BaGe2O5 (Cmce, no. 64) | DFT-PBEsol | net magnetic moment: 0.00 μB per formula unit
Cu3SbSe4 (P-43m) | DFT-r2SCAN | magnetic moment: 0.00 μB/formula unit
AlGaMgTe4 (I-4, no. 82) | r²SCAN+rVV10 | net magnetic moment: 0.00 μB per formula unit
Lu2NiPb2 (C2/m, no. 12) | DFT-r2SCAN | total magnetic moment: 0.00 μB per formula unit
Fe2KO5Sb (R3, no. 146) | r²SCAN+U (remark: the magnetic order is undecided) | magnetic moment: 5.00 μB/formula unit
Br3SrTl (Cmcm, no. 63) | rev-vdW-DF2 | magnetic moment: 0.00 μB/formula unit
perovskite GdMnO3 | r²SCAN+U | magnetic moment per formula unit: 3.0 μB
Ca3Ge7O27Si5 (P1, no. 1) | DFT-HSE06 | magnetic moment: 0.00 μB/formula unit
Co2GeIrNi3Si5 (Pmm2, no. 25) | SCAN+rVV10 (remark: another spin order may be lower) | magnetic moment: 1.11 μB per formula unit
La3B4 (Immm) | DFT-r2SCAN | net magnetic moment: 0.03 μB/formula unit
TaPd6Cu5 (Cmmm) | DFT-r2SCAN | net magnetic moment: 0.00 μB/formula unit
O16Sn5Sr4Ti (Cm, no. 8) | r²SCANh | total magnetic moment: 0.00 μB/formula unit
AuI4In (I-4, no. 82) | r²SCAN+rVV10 | net magnetic moment per f.u.: 0.00 μB
MnSi2 (Fm-3m, no. 225) | DFT (LDA) | total spin moment: 0.00 μB per formula unit
SrO2 (I4/mmm) | r²SCAN+rVV10 | magnetic moment: 0.00 μB/formula unit
LaO5TiY (Pnma, no. 62) | r²SCAN+rVV10 | net magnetic moment: 0.00 μB per formula unit
HgO6Zn5 (P31m, no. 157) | r²SCAN+rVV10 | magnetic moment: 0.00 μB/formula unit
Fe3Al2Si (P-3m1) | DFT-r2SCAN (remark: doubtful: the cells may be in different spin or electronic states, so their differences needn't come from the stated change; other calculations of this phase find no net moment) | magnetic moment: 1.07 μB per formula unit
In2MoO6 (P42/mnm, no. 136) | DFT-r2SCAN | magnetic moment: 0.00 μB per formula unit
CaNSr (R-3m, no. 166) | vdW-DF-cx | magnetic moment: 0.00 μB/formula unit
Hf3TaMn8 (P1) | DFT-r2SCAN | magnetic moment: 0.00 μB/formula unit
HfOS (P4/nmm) | r²SCAN+rVV10 | total magnetic moment per formula unit: 0.00 μB
TcO2·2H2O (C2/c, no. 15) | DFT-r2SCAN | magnetic moment: 0.00 μB/formula unit
Ni7Re (Fm-3m, no. 225) | DFT-HSE06 (remark: doubtful: the cells may be in different spin or electronic states, so their differences needn't come from the stated change) | total spin moment: 7.10 μB per formula unit